DFT results

Task: estimate the r2SCAN+rVV10 result for rhombohedral CsTiO4H3 [R-3m].
Answer: hole self-trapping energy 1.01 eV, depth of the self-trapped hole's level 2.66 eV and depth of the level of a hole self-trapped on O 2.66 eV